Computed values

Within r2SCAN+D4, GaHfTe (P4/nmm) is found to have an incompressibility of 96 GPa. Ca3Au (Pnma) was studied in DFT (r2SCAN), where its incompressibility equals 27 GPa.